DFT results

Formula & Theory & Energy relative to the starting structure [eV] \\
\hline
Si supercell with 2 N and 1 H inserted (q = +1, structure 016200) & r2SCAN & -1.25 \\
MgO: MgO with 3 N added, in charge state +1, structure ef9cbe & PBEsol & -4.95 \\
SiC: 4H-SiC with 1 C, 2 N and 1 P added, and 3 Si removed, structure dfdfcf & PBEsol & -1.49 \\
HfO2: monoclinic HfO2 with 2 C and 2 F added, and 2 O removed, structure 2b3cce & PBEsol & -0.97 \\
Ru: the Ru(0001) surface with 1 C, 2 N and 2 H added, structure c755e9 & PBEsol & -3.94 \\
Cu: the Cu(111) surface with 2 Si and 2 H added, structure 1fb0e6 & r2SCAN & -0.30 \\
AlN: AlN with 1 C, 2 Sc and 1 H added, and 2 Al and 1 N removed, in charge state +1, structure ee4f73 & PBEsol & -0.77 \\
SiO2: α-quartz with 1 O, 1 P and 3 H added, and 1 Si removed, in charge state +1, structure a1b871 & PBEsol & -1.54 \\